DFT results

HSE06+SOC gives ordered PtSe0.25S0.75 (P-4m2) an undoped conductivity σ along lattice vector a divided by scattering time τ at 900 K of 0.0017 ×10¹⁸ per Ω m s and an intrinsic electrical conductivity in the c direction divided by the relaxation time at 900 K of 0.0016 ×10¹⁸ per Ω m s.

r2SCAN+SOC predicts that RhSbAs (P2_1/c) (remark: The undoped crystal's own electrons and holes change the coefficient by 10 μV/K or more up to 10¹⁹ per cm³ at 600 K and up to 10²⁰ at 900 K, and the second set's often at heavier doping and lower temperature too. Those values hang on the gap, and on giving electrons and holes the same relaxation time. r2SCAN usually makes a gap too narrow. HSE06 gives these bands a gap of 0.59 eV) has an undoped σ/τ along the least conducting axis at room temperature of 0.00082 ×10¹⁸ per Ω m s, an undoped σ/τ along the least conducting axis at 600 K of 0.13 ×10¹⁸ per Ω m s and an undoped σ/τ along the least conducting axis at 900 K of 1.1 ×10¹⁸ per Ω m s.

HSE06+SOC predicts that CaZn2Sb2 (calcium zinc antimonide) (P-3m1) has an undoped conductivity σ along lattice vector a divided by scattering time τ at room temperature of 0.0089 ×10¹⁸ per Ω m s, an undoped conductivity σ along lattice vector a divided by scattering time τ at 600 K of 0.42 ×10¹⁸ per Ω m s, an undoped conductivity σ along lattice vector a divided by scattering time τ at 900 K of 2.0 ×10¹⁸ per Ω m s, an intrinsic electrical conductivity in the c direction divided by the relaxation time at room temperature of 0.0027 ×10¹⁸ per Ω m s, an intrinsic electrical conductivity in the c direction divided by the relaxation time at 600 K of 0.16 ×10¹⁸ per Ω m s and an intrinsic electrical conductivity in the c direction divided by the relaxation time at 900 K of 0.87 ×10¹⁸ per Ω m s.

HSE06+SOC predicts that C16H8Cl2Cu2N4O2 (P-1) (remark: The electrons are so heavy that they may hop rather than move in bands, which the calculation assumes) has an intrinsic conductivity per unit relaxation time (σ/τ) along the best-conducting principal axis at T = 600 K of 0.0059 ×10¹⁸ per Ω m s, an intrinsic conductivity per unit relaxation time (σ/τ) along the best-conducting principal axis at T = 900 K of 0.12 ×10¹⁸ per Ω m s, an undoped σ/τ along the second-best conducting axis at 600 K of 0.0013 ×10¹⁸ per Ω m s, an undoped σ/τ along the second-best conducting axis at 900 K of 0.016 ×10¹⁸ per Ω m s, an undoped σ/τ along the least conducting axis at 600 K of 0.00050 ×10¹⁸ per Ω m s and an undoped σ/τ along the least conducting axis at 900 K of 0.0064 ×10¹⁸ per Ω m s.

HSE06+SOC gives CaB2C2 (I4/mcm) an undoped conductivity σ along lattice vector a divided by scattering time τ at 600 K of 0.00093 ×10¹⁸ per Ω m s, an undoped conductivity σ along lattice vector a divided by scattering time τ at 900 K of 0.043 ×10¹⁸ per Ω m s, an intrinsic electrical conductivity in the c direction divided by the relaxation time at 600 K of 0.00069 ×10¹⁸ per Ω m s and an intrinsic electrical conductivity in the c direction divided by the relaxation time at 900 K of 0.032 ×10¹⁸ per Ω m s.

r2SCAN+SOC gives CdSnSbP (I2_12_12_1) (remark: The undoped crystal's own electrons and holes change the coefficient by 10 μV/K or more up to 10¹⁸ per cm³ at 300 K, up to 10¹⁹ at 600 K and up to 10²⁰ at 900 K, and the second set's often at heavier doping and lower temperature too. Those values, of which some even have their sign reversed, hang on the gap, and on giving electrons and holes the same relaxation time. r2SCAN usually makes a gap too narrow. HSE06 gives these bands a gap of 0.28 eV) an intrinsic electrical conductivity in the c direction divided by the relaxation time at room temperature of 0.23 ×10¹⁸ per Ω m s, an intrinsic electrical conductivity in the c direction divided by the relaxation time at 600 K of 0.81 ×10¹⁸ per Ω m s and an intrinsic electrical conductivity in the c direction divided by the relaxation time at 900 K of 1.7 ×10¹⁸ per Ω m s.

r2SCAN+SOC gives ordered SnSe0.5S1.5 (Pm) (remark: The undoped crystal's own electrons and holes change the coefficient by 10 μV/K or more up to 10¹⁸ per cm³ at 900 K, and the second set's often at heavier doping and lower temperature too. Those values hang on the gap, and on giving electrons and holes the same relaxation time. r2SCAN usually makes a gap too narrow. HSE06 gives these bands a gap of 1.75 eV) an intrinsic conductivity per unit relaxation time (σ/τ) along the best-conducting principal axis at T = 900 K of 0.0072 ×10¹⁸ per Ω m s, an undoped σ/τ along the second-best conducting axis at 900 K of 0.0054 ×10¹⁸ per Ω m s and an undoped σ/τ along the least conducting axis at 900 K of 0.0022 ×10¹⁸ per Ω m s.

r2SCAN+SOC gives TiAsTe (Immm) (remark: The undoped crystal's own electrons and holes change the coefficient by 10 μV/K or more up to 10²¹ per cm³ at 300 K, up to 10²¹ at 600 K and up to 10²¹ at 900 K, and the second set's often at heavier doping and lower temperature too. Those values, of which some even have their sign reversed, hang on the overlap, and on giving electrons and holes the same relaxation time. r2SCAN can close a real gap. HSE06 gives these bands no gap) an intrinsic electrical conductivity in the c direction divided by the relaxation time at room temperature of 36 ×10¹⁸ per Ω m s, an intrinsic electrical conductivity in the c direction divided by the relaxation time at 600 K of 38 ×10¹⁸ per Ω m s and an intrinsic electrical conductivity in the c direction divided by the relaxation time at 900 K of 41 ×10¹⁸ per Ω m s.

HSE06+SOC gives La3Au3Bi4 intermetallic (I-43d) an intrinsic σ/τ at room temperature of 0.00045 ×10¹⁸ per Ω m s, an intrinsic σ/τ at 600 K of 0.14 ×10¹⁸ per Ω m s and an intrinsic σ/τ at 900 K of 1.1 ×10¹⁸ per Ω m s.

HSE06+SOC gives TaSe3 (tantalum selenide) (P2_1/m) an intrinsic conductivity per unit relaxation time (σ/τ) along the best-conducting principal axis at room temperature of 9.0 ×10¹⁸ per Ω m s, an intrinsic conductivity per unit relaxation time (σ/τ) along the best-conducting principal axis at T = 600 K of 16 ×10¹⁸ per Ω m s, an intrinsic conductivity per unit relaxation time (σ/τ) along the best-conducting principal axis at T = 900 K of 23 ×10¹⁸ per Ω m s, an undoped σ/τ along the second-best conducting axis at room temperature of 3.3 ×10¹⁸ per Ω m s, an undoped σ/τ along the second-best conducting axis at 600 K of 5.9 ×10¹⁸ per Ω m s and an undoped σ/τ along the second-best conducting axis at 900 K of 8.2 ×10¹⁸ per Ω m s.

r2SCAN+SOC gives CaRhIn4 intermetallic (Pmma) (remark: The undoped crystal's own electrons and holes change the coefficient by 10 μV/K or more up to 10²¹ per cm³ at 300 K, up to 10²¹ at 600 K and up to 10²¹ at 900 K, and the second set's often at heavier doping and lower temperature too. Those values, of which some even have their sign reversed, hang on the overlap, and on giving electrons and holes the same relaxation time. HSE06 gives these bands no gap) an undoped conductivity σ along lattice vector a divided by scattering time τ at room temperature of 160 ×10¹⁸ per Ω m s, an undoped conductivity σ along lattice vector a divided by scattering time τ at 600 K of 170 ×10¹⁸ per Ω m s, an undoped conductivity σ along lattice vector a divided by scattering time τ at 900 K of 170 ×10¹⁸ per Ω m s, an intrinsic b-axis conductivity per unit relaxation time (σb/τ) at room temperature of 390 ×10¹⁸ per Ω m s, an intrinsic b-axis conductivity per unit relaxation time (σb/τ) at T = 600 K of 390 ×10¹⁸ per Ω m s and an intrinsic b-axis conductivity per unit relaxation time (σb/τ) at T = 900 K of 380 ×10¹⁸ per Ω m s.

r2SCAN+SOC predicts that Cs2AgSbCl6 double perovskite (Fm-3m) has an intrinsic σ/τ at 900 K of 0.00097 ×10¹⁸ per Ω m s.